Mg2PbSnS4 in No. 25
functional: LDA
unit-cell volume (Z = 1): 166.5 Å³

Y3GeC in No. 63
functional: r2SCAN+SOC
unit-cell volume (20 atoms): 445.2 Å³
volume per atom: 22.26 Å³

K3NaAg2SbBi in No. 6
functional: PBEsol
unit-cell volume (Z = 1): 256.7 Å³

K3LaSm2S6 in C2/m
functional: r2SCAN+rVV10
unit-cell volume: 655.2 Å³
number of atoms in the cell: 24

CuAgP in No. 216
functional: optB86b-vdW
unit-cell volume: 193.4 Å³
number of atoms in the cell: 12

Cd4SeTe3 in No. 160
functional: Stillinger-Weber (force field)
unit-cell volume (hexagonal axes): 775.9 Å³
number of formula units Z: 3
volume per atom: 32.33 Å³

Ga4SbN3 in No. 215
functional: GFN1-xTB (tight binding)
unit-cell volume: 130.6 Å³
number of atoms in the cell: 8

Pb3HgMgTe5 in No. 160
functional: TPSS
unit-cell volume (hexagonal axes): 960.9 Å³
number of atoms in the cell: 30
volume per atom: 32.03 Å³

AsFI2 in Cm
functional: HSE06+D3(BJ)
unit-cell volume (8 atoms): 248.1 Å³

ordered Rb0.5Li0.5TaO3 in No. 155
functional: PBEsol
unit-cell volume (hexagonal axes, 30 atoms): 372.3 Å³

RuIr2 in P63/mmc
functional: r2SCAN
unit-cell volume: 83.94 Å³
number of formula units Z: 2
volume per atom: 13.99 Å³

Bh-ordered CoPt
functional: PBEsol
unit-cell volume: 26.26 Å³
number of formula units Z: 1

Tl3InV2Cl9 in C2/m
functional: r2SCAN+U+rVV10
unit-cell volume: 835.8 Å³
number of atoms in the cell: 30

CaLaIn4 in No. 216
functional: HSE06
unit-cell volume (Z = 4): 656.8 Å³
volume per atom: 27.37 Å³

CuIn2S3I in No. 8
functional: HSE06
unit-cell volume (14 atoms): 369.9 Å³

Mg5ZnTe6 in P-31m
functional: r2SCAN+SOC
unit-cell volume (12 atoms): 311.2 Å³